{"compound": "RuCoHfSc", "space_group": "No. 216", "method": "r²SCAN", "magnitude of the Co spin magnetic moment with spin-orbit coupling [μB]": 1.22}
{"compound": "Al3Rh2W", "space_group": "No. 123", "method": "GGA-PBEsol", "lowest Γ-point phonon frequency excluding acoustic modes (imaginary reported as negative) [cm⁻¹]": 107.2}
{"compound": "TiSe", "space_group": "No. 194", "system": "under uniaxial strain of +0.5% in the [0001] direction", "method": "HSE", "lowest Γ-point phonon frequency excluding acoustic modes (imaginary reported as negative) [cm⁻¹]": 176.5}
{"compound": "InScCa2O5", "space_group": "No. 36", "method": "r²SCAN", "electron effective mass [m_0]": 0.42}
{"compound": "CuSO4", "space_group": "No. 82", "method": "G0W0+BSE", "binding energy Eb of the lowest-energy direct exciton [eV]": 4.333, "energy of the lowest optically active exciton [eV]": 5.189}
{"compound": "Zn2SiO5", "space_group": "No. 44", "system": "at T = 300 K", "method": "r²SCAN", "a-axis lattice thermal conductivity [W/m-K]": 7.4, "b-direction phonon thermal conductivity kph [W/m-K]": 5.9, "c-axis lattice thermal conductivity [W/m-K]": 7.6}
{"compound": "ZrSc3O(100) slab", "space_group": "No. 8", "system": "outermost layer a half-occupied layer of O, subsurface Zr and, on the other side, outermost layer a half-occupied layer of O, subsurface Sc3Zr, O and Sc", "method": "r²SCAN", "mean specific surface energy [J m-2]": 1.47, "mean surface stress (fxx + fyy)/2 (tension positive) [N/m]": 0.2}
{"compound": "Pd3CaO4", "space_group": "No. 223", "method": "r²SCAN", "ε″ (interband, 0.5 eV)": 19, "ε″ (interband, 0.75 eV)": 7.6, "ε″ (interband, 1 eV)": 6.7, "ε″ (interband, 1.25 eV)": 14, "ε″ (interband, 1.5 eV)": 12, "ε″ (interband, 2 eV)": 11}
{"compound": "MnYKS3", "space_group": "No. 63", "method": "r2SCAN+rVV10 shifted to the HSE06 gap", "refractive index at 589 nm for light polarized along a": 2.35, "nb(589 nm)": 2.14, "refractive index along the c axis at 589 nm": 2.38}
{"compound": "MoCoN2", "space_group": "No. 194", "method": "r²SCAN", "maximum on-site magnetic moment [μB]": 2.26, "magnetization [T]": 0.00, "FM stabilisation energy against the most favourable competing order [meV per magnetic atom]": -79}
{"compound": "Fe2CsP6O18", "space_group": "No. 12", "method": "r2SCAN+U", "first-neighbor distance r(P–O) [Å]": 1.49, "first-neighbor distance r(Fe–O) [Å]": 2.02, "first-neighbor distance r(Cs–O) [Å]": 3.29}
{"compound": "TiC", "space_group": "Pm-3m", "measured": "TiC (Fm-3m): density 4.9 g/cm³ (fibre), cohesive energy 328 kcal/mol, or 7.11 eV per atom", "method": "r²SCAN", "ρ_calc [g/cm3]": 5.00, "ΔE vs. competing phases [meV atom⁻¹]": 1268, "E_coh [eV per atom]": 5.86, "density of states at the Fermi level [per eV per atom]": 0.83}
{"compound": "Cr3Na2Cl8", "space_group": "No. 12", "method": "HSE", "calculated Eg [eV]": 3.28}
{"compound": "Al6Ru5Ge", "space_group": "No. 71", "method": "r²SCAN", "⟨ε2^inter⟩ (800–2500 nm)": 26}
{"compound": "Pt2RuNb", "space_group": "No. 123", "method": "GGA-PBEsol", "direction-averaged ρλ [10⁻¹⁶ Ω m²]": 10.21, "basal-plane ρλ [10⁻¹⁶ Ω m²]": 12.71, "ρλ figure of merit for c-axis transport [10⁻¹⁶ Ω m²]": 7.329, "VRH Poisson's ratio": 0.273, "longitudinal sound velocity vl (polycrystalline) [km/s]": 5.570, "transverse elastic wave velocity in the polycrystal [km/s]": 3.112}
{"compound": "Na2TbMoO8P", "space_group": "No. 73", "method": "r²SCAN", "remark": "4f levels left out", "E_above_hull [meV atom⁻¹]": 23, "ρ_calc [g/cm3]": 4.07}